First-principles data

Task: estimate the r²SCAN result for Ca2Mg3Ag4 [Cmce].
Answer: states at the Fermi level per eV per atom of its element (Ca 3d) 0.60 and states at the Fermi level per eV per atom of its element (Ag 4d) 0.033

Q: What does r²SCAN give for a random mixed crystal of Mo3Ge0.25Ga0.75 [Pm-3n]?
A: The mixing energy is -3.6 meV/atom, the interaction parameter is -0.078 eV per shared site, the density is 9.88 g/cm³ and the volume above Vegard's law is 0.0 %.

Q: What does HSE06+SOC give for electrons in the conduction band of inverse perovskite Sr3GeO [Pnma]?
A: The highest power factor over relaxation time (300 K) is 4.4 ×10¹⁰ W/(m K² s), the highest power factor over relaxation time (600 K) is 13 ×10¹⁰ W/(m K² s) and the highest power factor over relaxation time (900 K) is 22 ×10¹⁰ W/(m K² s).

Task: estimate the r²SCAN result for Er5BS4 [I4/m].
Answer: density 8.06 g/cm³, energy above competing phases 5 meV/atom and states at Fermi level 0.25 per eV per atom

Task: estimate the evGW0 result for ZnAl2O4 spinel [Fd-3m].
Answer: theoretical band gap 7.58 eV

Task: estimate the r2SCAN+rVV10 result for Cs3PrY2Se6 [C2/m].
Answer: hole mass (along a) 0.59 m_e, hole mass (along b) 0.59 m_e and hole mass (normal to the ab plane) 3.9 m_e

Task: estimate the r2SCAN+rVV10 result for CsLiInBr3 [P21/m].
Answer: energy above hull 69 meV/atom, cohesive energy 3.04 eV/atom and density 3.59 g/cm³

Task: estimate the r²SCAN result for BaAg3Au2 [P6/mmm].
Answer: colour CIELAB (L*) 84, colour CIELAB (a*) -1, colour CIELAB (b*) 7 and colour CIELAB (C*) 7

Q: What does r²SCAN give for Nb3C2S [P63/mmc]?
A: The interband ε2 (0.5 eV) is 59, the interband ε2 (0.75 eV) is 65, the interband ε2 (1 eV) is 65, the interband ε2 (1.25 eV) is 55, the interband ε2 (1.5 eV) is 48 and the interband ε2 (2 eV) is 23.

Q: What does r2SCAN+rVV10 give for Na4Tb3YSe8 [R-3m]?
A: The energy above hull is 0.0 meV/atom and the density is 5.30 g/cm³.

Task: estimate the r2SCAN shifted to the HSE06 gap result for Ho2Be2SiO7 [P-421m] (remark: 4f levels left out).
Answer: onset of direct absorption at 1 per μm 6.93 eV, theoretical onset above band gap 0.03 eV, onset of direct absorption at 10 per μm 7.80 eV, direct absorption at 589 nm 0.00 per μm and efficiency of an ideal solar cell 0.5 μm thick by direct absorption 0.0 %

Task: estimate the r²SCAN result for Ca2LaSbO6 [Pc].
Answer: electron density of states mass 0.62 m_e, effective density of conduction states at 300 K 1.2e+19 per cm³, distance to the next conduction band 0.16 eV, hole mass 4.6 m_e, hole density of states mass 6.0 m_e and effective density of valence states at 300 K 3.7e+20 per cm³

Q: What does r2SCAN with HSE06's shift give for Si0.77Y0.23O0.718N0.778 glass (remark: a learned potential made the glass)?
A: The theoretical Tauc gap is 4.618 eV and the refractive index at 633 nm is 1.910.

Q: What does GGA-PBEsol give for MgScPtAu [F-43m]?
A: The volume is 17.2 Å³ per atom.

Task: estimate the r²SCAN result for Cu3Cr8SnS16(0001) [R3m] (outermost layer half a plane of Cr, subsurface Cu).
Answer: work function 4.96 eV

Q: What does r²SCAN give for YAl8 [I4/mmm]?
A: The volume is 17.8 Å³ per atom.

Task: estimate the r²SCAN result for Ac3PdO6 [P-1].
Answer: distance to the next valence band of its spin 0.14 eV

Q: What does r²SCAN give for MgAg2Au8 [C2/m]?
A: The nearest neighbours (Mg–Au) is 2.86 Å, the nearest neighbours (Au–Au) is 2.87 Å and the nearest neighbours (Ag–Ag) is 2.90 Å.

Task: estimate the r²SCAN result for ordered Ba0.5Ca0.5PtGa2 [Amm2].
Answer: absorption of a small sphere in water (400 to 700 nm) 22 μm²/μm³ and absorption of a small sphere in water (700 to 1350 nm) 6.2 μm²/μm³

Task: estimate the PBE0 result for Na3Li(SO4)2·6H2O [R3c].
Answer: theoretical least direct gap 7.78 eV

Q: What does GGA-PBEsol give for Ag3NbSeTe3 [R3m]?
A: The theoretical smallest direct gap is 1.492 eV.

Q: What does r2SCAN+rVV10 give for Tl5LaSe4 [C2/m]?
A: The electrons per atom (filled shells, Tl 6s) is 1.7, the band centre from the valence band top (filled shells, Tl 6s) is -4.95 eV, the electrons per atom (filled shells, Tl 6p) is 1.1, the electrons per atom (filled shells, La 5d) is 1.8, the electrons per atom (filled shells, La 4f) is 0.2 and the band centre from the valence band top (filled shells, La 4f) is -1.27 eV.

Q: What does r²SCAN give for ordered Hf2.5Ti0.5Zn2 [P4/mmm]?
A: The states at the Fermi level per eV per atom of its element (Hf 5d) is 0.71, the states at the Fermi level per eV per atom of its element (Ti 3d) is 1.03 and the states at the Fermi level per eV per atom of its element (Zn 3d) is 0.011.

Task: estimate the r²SCAN result for RhPd3Pt3 [R-3].
Answer: magnetic moment 0.51 μB per atom

Task: estimate the r2SCAN+SOC result for electrons in the conduction band of BaSb2Xe5F22 [Fmmm].
Answer: Seebeck coefficient at 300 K (doping 1e+18 per cm³) -535 μV/K, Seebeck coefficient at 300 K (doping 1e+19 per cm³) -339 μV/K, Seebeck coefficient at 300 K (doping 1e+20 per cm³) -158 μV/K and Seebeck coefficient at 300 K (doping 1e+21 per cm³) -26 μV/K

Q: What does r2SCAN+U shifted to the HSE06 gap give for Mn2(HPO3)F2 [Pnma]?
A: The onset of direct absorption at 1 per μm is 6.22 eV, the theoretical onset above band gap is 0.35 eV, the onset of direct absorption at 10 per μm is 6.77 eV, the direct absorption at 589 nm is 0.00 per μm and the efficiency of an ideal solar cell 0.5 μm thick by direct absorption is 0.0 %.

Task: estimate the r2SCAN+rVV10 result for Imma Ca3GeO(110) on Fd-3m Ge(111), fit 3.
Answer: work of separation 2.39 J/m², shortest distance across 1.85 Å and interface dipole -1.35 eV

Task: estimate the r²SCAN result for Fr3La(PO4)2 [P-3m1].
Answer: electron mass (in the ab plane) 0.45 m_e and electron mass (along c) 0.44 m_e

Task: estimate the r²SCAN result for LaSc2 [R-3m].
Answer: shear modulus 26.4 GPa, Young's modulus 64.7 GPa, Poisson ratio 0.23, density 4.50 g/cm³, hydrostatic bulk modulus 39.3 GPa and universal anisotropy index 0.51

Task: estimate the r2SCAN+D3(BJ) result for CaTaIr2Al [I-4m2].
Answer: formation energy -0.71 eV per atom

Q: What does HSE06 give for SrCaYAgSe4 [P2/m]?
A: The theoretical band gap is 1.83 eV.

Task: estimate the r²SCAN result for SrMnAgP [P4/nmm].
Answer: largest spin moment within a sphere 3.56 μB